{"compound": "LaSbO", "space_group": "P21/m, no. 11", "method": "r2SCAN meta-GGA", "unit-cell volume (6 atoms) [Å³]": 143.0}
{"compound": "ScAlCO", "space_group": "P63mc", "method": "DFT (PBEsol)", "unit-cell volume (8 atoms) [Å³]": 92.15}
{"compound": "Sb4S3Se3", "space_group": "Pmc21", "method": "rev-vdW-DF2", "unit-cell volume (20 atoms) [Å³]": 510.7, "volume per atom [Å³]": 25.54}
{"compound": "MoRhCu4", "space_group": "F-43m, no. 216", "method": "SOGGA", "unit-cell volume [Å³]": 290.2, "number of atoms in the cell": 24, "volume per atom [Å³]": 12.09}